DFT results

crystal & space group & theory & remark & result \\
\hline
Br2Mg4Te3 & I-4m2 & r2SCAN+rVV10 & - & unit cell volume (18 atoms) 582.8 Å³ \\
Sc2ZnAl3 & Pmm2 & r2SCAN & - & unit cell volume 107.7 Å³; number of atoms in the cell 6 \\
SbSr2 & I4/mmm & r2SCAN & - & unit cell volume (12 atoms) 454.5 Å³ \\
CdCu2SSe3Si & Cm & PET-OMat-S (machine-learned potential) & - & unit cell volume (16 atoms) 353.5 Å³ \\
GaInK2O4 & P2/m & r2SCAN & - & unit cell volume 106.4 Å³; number of formula units Z 1; volume per atom 13.30 Å³ \\
F6NbZn & Cmmm & r2SCAN & - & unit cell volume (Z = 4) 422.4 Å³ \\
Ba3Sr & Pm-3m & r2SCAN & - & unit cell volume 259.9 Å³; number of atoms in the cell 4; volume per atom 64.96 Å³ \\
CNV4Zn2 & P-3m1 & r2SCAN & - & unit cell volume 93.60 Å³; number of formula units Z 1; volume per atom 11.70 Å³ \\
CGaHf2 & R-3m & r2SCAN & - & unit cell volume (hexagonal axes) 193.4 Å³; number of formula units Z 3 \\
HfS3Se3Sn2 & P3m1 & rVV10 & - & unit cell volume 224.9 Å³; number of formula units Z 1 \\
Cs2InP & Amm2 & revTPSS & - & unit cell volume (8 atoms) 333.7 Å³ \\
rocksalt tantalum(IV) carbide & Fm-3m & HSE06 & - & unit cell volume 88.06 Å³; number of formula units Z 4 \\
NO3ScY2 & R3m & r2SCAN & - & unit cell volume (hexagonal axes) 291.3 Å³; number of atoms in the cell 21 \\
ferric antimonate & Cmmm & PET-OMat-S (machine-learned potential) & - & unit cell volume 138.3 Å³; number of atoms in the cell 12 \\
Ag2AlGaO4 & P-3m1 & r2SCAN & - & unit cell volume 92.00 Å³; number of formula units Z 1 \\
Ba2Li3MgSb4 & P-4m2 & r2SCAN+rVV10 & - & unit cell volume (10 atoms) 267.0 Å³ \\
sodium indate & I-42d & r2SCAN+D3(BJ) & doubtful: it relaxed to a cell whose proportions differ from the given one's by over 8% & unit cell volume 237.0 Å³; number of atoms in the cell 16; volume per atom 14.81 Å³ \\
Ce3PdS6 & Cmc21 & r2SCAN & - & unit cell volume (40 atoms) 926.4 Å³; volume per atom 23.16 Å³ \\
CaScZn4 & Pmmm & vdW-DF2 & - & unit cell volume 123.6 Å³; number of atoms in the cell 6 \\
LaInN & P4/nmm & rMS-RPBEl & - & unit cell volume 163.8 Å³; number of atoms in the cell 6 \\
Ga3Ir2Sr2 & C2/m & r2SCAN & - & unit cell volume (14 atoms) 299.3 Å³; volume per atom 21.38 Å³ \\
CuSe2Sr & Cmcm & PBEsol & - & unit cell volume (16 atoms) 406.9 Å³ \\
GeO2 & P21 & PET-OMAD-S (machine-learned potential) & - & unit cell volume (12 atoms) 196.1 Å³ \\
PbRb2Sb2 & Ibam & r2SCAN & - & unit cell volume (Z = 4) 907.4 Å³; volume per atom 45.37 Å³ \\